{"compound": "Ta2.25V0.75B2", "space_group": "P4/mbm, #127", "system": "disordered solid solution", "method": "r²SCAN", "alloy mixing energy E_mix [meV/atom]": 43.9, "regular solution parameter Ω [eV per shared site]": 0.391, "density ρ [g/cm³]": 12.98, "relative volume deviation from Vegard's law [%]": 1.0}
{"compound": "TaFe0.25Ru0.75P", "space_group": "Pnma, #62", "system": "disordered solid solution", "method": "r²SCAN", "alloy mixing energy E_mix [meV/atom]": 12.9, "regular solution parameter Ω [eV per shared site]": 0.207, "density ρ [g/cm³]": 12.28, "relative volume deviation from Vegard's law [%]": 0.3}
{"compound": "V0.25Sc0.75B2", "space_group": "P6/mmm, #191", "system": "disordered solid solution", "method": "r²SCAN", "alloy mixing energy E_mix [meV/atom]": -2.7, "regular solution parameter Ω [eV per shared site]": -0.044, "density ρ [g/cm³]": 4.01, "relative volume deviation from Vegard's law [%]": -0.6}
{"compound": "V0.25Ti0.75N", "space_group": "Fm-3m, #225", "system": "disordered solid solution", "method": "r²SCAN", "alloy mixing energy E_mix [meV/atom]": -9.9, "regular solution parameter Ω [eV per shared site]": -0.105, "density ρ [g/cm³]": 5.55, "relative volume deviation from Vegard's law [%]": 0.4}
{"compound": "AlSb0.491As0.509", "space_group": "F-43m, #216", "system": "disordered solid solution", "method": "r2SCAN+rVV10", "alloy mixing energy E_mix [meV/atom]": 27.6, "regular solution parameter Ω [eV per shared site]": 0.221, "density ρ [g/cm³]": 4.03, "relative volume deviation from Vegard's law [%]": -0.2}
{"compound": "ZrSiS0.5Se0.5", "space_group": "P4/nmm", "system": "random alloy", "method": "r²SCAN", "alloy mixing energy E_mix [meV/atom]": 9.4, "regular solution parameter Ω [eV per shared site]": 0.112, "density ρ [g/cm³]": 5.40, "relative volume deviation from Vegard's law [%]": -0.1}
{"compound": "Nb1.5V1.5B2", "space_group": "P4/mbm", "system": "random alloy", "method": "r²SCAN", "alloy mixing energy E_mix [meV/atom]": 79.1, "regular solution parameter Ω [eV per shared site]": 0.527, "density ρ [g/cm³]": 6.97, "relative volume deviation from Vegard's law [%]": 1.3}
{"compound": "AlSb0.364As0.636", "space_group": "F-43m, #216", "system": "disordered solid solution", "method": "r2SCAN+rVV10", "alloy mixing energy E_mix [meV/atom]": 27.0, "regular solution parameter Ω [eV per shared site]": 0.233, "density ρ [g/cm³]": 3.96, "relative volume deviation from Vegard's law [%]": -0.1}